Calculated properties

compound; symmetry; theory; result
La-Fe-Bi compound La3FeBi; R3m; r²SCAN+rVV10; "volume of the unit cell (hexagonal axes) 431.1 Å³; number of atoms in the cell 15"
scandium aluminum indium nitride (Sc2AlInN4); Cm; DFT-PBE; "unit cell volume 178.9 Å³; number of atoms in the cell 16"
Ta-Rh-In compound Ta2Rh2In; I4/mmm; DFT (r2SCAN); "unit cell volume 168.7 Å³; number of formula units Z 2; volume per atom 16.87 Å³"
ZrHf3C4; Cmmm; optB88-vdW; cell volume (16 atoms) 203.0 Å³
ruthenium iron phosphide (RuFeP2); P21/m; DFT-PBEsol; "unit cell volume 96.42 Å³; number of atoms in the cell 8"
cubic BaTiO3; Pm-3m; HISS; "unit cell volume (5 atoms) 62.24 Å³; volume per atom 12.45 Å³"
GaAl2PSbAs; P1; r²SCAN+rVV10; "cell volume V (12 atoms) 284.5 Å³; volume per atom 23.71 Å³"
Mo11TcGe12Si12; Amm2; DFT (r2SCAN); unit cell volume (Z = 2) 1019 Å³
tantalum tungsten silicide (TaWSi); P-62m; DFT (r2SCAN); "unit cell volume 137.3 Å³; number of formula units Z 3"
RaB2H6; R3m; r²SCAN+rVV10; "unit cell volume (hexagonal axes) 312.7 Å³; number of atoms in the cell 27"
Ca2Au7Zn2; C2/m; DFT (r2SCAN); unit cell volume (Z = 2) 451.0 Å³
manganese hafnium selenide (Mn2HfSe4); Cmmm; DFT (r2SCAN); cell volume (Z = 2) 318.6 Å³
Nb2BN; Cmcm; DFT-PBEsol; unit cell volume (Z = 4) 173.4 Å³
Ag3Sn3Ge2As6; I-43m; HSEsol; "cell volume V 1324 Å³; number of formula units Z 4"
Mo-Rh-Cu compound Mo2RhCu; P4/mmm; PET-OMAD-S (machine-learned potential); "cell volume 55.21 Å³; number of formula units Z 1"
hafnium cobalt phosphide (HfCo4P2); P42/mnm; DFT-PBE; volume of the conventional unit cell (Z = 2) 166.3 Å³
MgMnSeS; Pmm2; DFT (r2SCAN); "conventional cell volume 95.04 Å³; number of formula units Z 1; volume per atom 23.76 Å³"
CdS; P42/mnm; PET-OMat-S (machine-learned potential); unit cell volume (Z = 4) 219.9 Å³
rubidium copper zirconium sulfide (RbCuZrS3); Cmcm; r²SCAN0; "volume of the conventional unit cell 543.4 Å³; number of atoms in the cell 24"
yttrium bismuth antimonide (Y5Bi4Sb); Immm; DFT-PBEsol; unit cell volume (Z = 2) 599.6 Å³
Gd-Hg-Cd compound GdHgCd2; Cmcm; DFT (r2SCAN); "volume of the unit cell 378.2 Å³; number of formula units Z 4"
Cr-Ru compound CrRu5; P-62m; DFT-PBEsol; "unit cell volume (Z = 1) 78.00 Å³; volume per atom 13.00 Å³"
BaOsGeO6; P312; DFT-PBEsol; "conventional cell volume 129.5 Å³; number of formula units Z 1"
niobium oxide (Nb24O25); P4/mmm; DFT (r2SCAN); "volume of the conventional unit cell 606.1 Å³; number of formula units Z 1"
Pt-Cu-Ag compound Pt2CuAg5; I4/mmm; HSE12; "cell volume 259.9 Å³; number of formula units Z 2"
niobium nitride (NbN); I41md; DFT (r2SCAN); "conventional cell volume 86.96 Å³; number of atoms in the cell 8"
V5B2Si; I4/mcm; PET-OMAD-S (machine-learned potential); "volume of the conventional unit cell 349.3 Å³; number of formula units Z 4"
Rb-K-Ba-Sr compound RbKBaSr5; Amm2; DFT-PBEsol; "volume of the conventional unit cell 928.1 Å³; number of formula units Z 2"
cotunnite HfO2; -; DFT (r2SCAN); unit-cell volume (12 atoms) 118.9 Å³
Pt2CoNiAl6; Pm; DFT (r2SCAN); "cell volume V (10 atoms) 147.0 Å³; volume per atom 14.70 Å³"
strontium lead hafnium oxide (Sr2PbHf6O16); R-3; hybrid DFT (HSE06); "unit-cell volume (hexagonal axes) 951.0 Å³; number of atoms in the cell 75"
CoNi3Cu2; P-3m1; PET-OMat-S (machine-learned potential); "cell volume V 133.3 Å³; number of atoms in the cell 12; volume per atom 11.11 Å³"